Within r2SCAN + spin-orbit coupling, Hg3CdTe4 in Pmn21 (remark: The undoped crystal's own electrons and holes change the coefficient by 10 μV/K or more up to 10¹⁹ per cm³ at 300 K, up to 10¹⁹ at 600 K and up to 10²⁰ at 900 K, and the second set's often at heavier doping and lower temperature too. Those values, of which some even have their sign reversed, hang on the gap, and on giving electrons and holes the same relaxation time. r2SCAN can close a real gap) is found to have an intrinsic σ/τ along c at 300 K of 0.42 ×10¹⁸ per Ω m s, an intrinsic σ/τ along c at 600 K of 1.3 ×10¹⁸ per Ω m s and an intrinsic σ/τ along c at 900 K of 2.5 ×10¹⁸ per Ω m s. Within HSE06 + spin-orbit coupling, zirconium nickel indium antimonide (Zr2Ni2InSb) in No. 122 is found to have an electrical conductivity per relaxation time σ/τ of the undoped material at 300 K of 7.1e-05 ×10¹⁸ per Ω m s, an electrical conductivity per relaxation time σ/τ of the undoped material at 600 K of 0.061 ×10¹⁸ per Ω m s and an electrical conductivity per relaxation time σ/τ of the undoped material at 900 K of 0.72 ×10¹⁸ per Ω m s. SrCu4Sn2 intermetallic in No. 140 was studied in r2SCAN + spin-orbit coupling (remark: The undoped crystal's own electrons and holes change the coefficient by 10 μV/K or more up to 10²¹ per cm³ at 300 K, up to 10²¹ at 600 K and up to 10²¹ at 900 K, and the second set's often at heavier doping and lower temperature too. Those values, of which some even have their sign reversed, hang on the overlap, and on giving electrons and holes the same relaxation time. r2SCAN can close a real gap), where its electrical conductivity per relaxation time σ/τ of the undoped material at 300 K equals 440 ×10¹⁸ per Ω m s, its electrical conductivity per relaxation time σ/τ of the undoped material at 600 K equals 440 ×10¹⁸ per Ω m s and its electrical conductivity per relaxation time σ/τ of the undoped material at 900 K equals 430 ×10¹⁸ per Ω m s. Within HSE06 + spin-orbit coupling, Cd4SeS3 in R3m is found to have an undoped electrical conductivity over relaxation time along the a axis at 900 K of 0.00021 ×10¹⁸ per Ω m s and an intrinsic σ/τ along c at 900 K of 0.00016 ×10¹⁸ per Ω m s. Ag2ZnSnTeS3 in Cm was studied in HSE06 + spin-orbit coupling, where its electrical conductivity per relaxation time σ/τ of the undoped material at 600 K equals 0.0012 ×10¹⁸ per Ω m s and its electrical conductivity per relaxation time σ/τ of the undoped material at 900 K equals 0.037 ×10¹⁸ per Ω m s. Within r2SCAN + spin-orbit coupling, TlC3H2Se in P-1 is found to have a largest principal value of the undoped σ/τ tensor at 900 K of 0.0016 ×10¹⁸ per Ω m s, an electrical conductivity divided by relaxation time (undoped, second-best conducting axis, 900 K) of 0.0015 ×10¹⁸ per Ω m s and a lowest principal conductivity over scattering time at 900 K without doping of 0.00033 ×10¹⁸ per Ω m s.